First-principles data

| Crystal | Symmetry | Theory | Result |
|---|---|---|---|
| InNa3O2 | Pmmm | DFT (PBE) | cell volume V 108.9 Å³; number of atoms in the cell 6 |
| SrCaZr2O6 | P4/mmm | DFT (r2SCAN) | volume of the conventional unit cell 141.2 Å³; number of formula units Z 1 |
| LaRuI | P-3m1 | r2SCAN+rVV10 | unit-cell volume (6 atoms) 188.4 Å³ |
| Ba4Bi2O | I4mm | SevenNet-0 (machine-learned potential) | cell volume 544.0 Å³; number of formula units Z 2 |